First-principles data

At the MACE-MPA-0 (machine-learned potential) level, yttrium nickel borocarbide (space group I4/mmm, no. 139) shows a cell volume (12 atoms) of 130.1 Å³.
According to AM05, CeLi2In intermetallic (space group Fm-3m, no. 225) has a cell volume of 333.6 Å³ and a number of atoms in the cell of 16.
At the PBE level, LuPd3 (space group Pm-3m) shows a cell volume of 68.49 Å³ and a number of formula units Z of 1.
According to PBE, NaSnAs (sodium tin arsenide) (space group P63mc, no. 186) has a cell volume of 169.3 Å³ and a number of formula units Z of 2.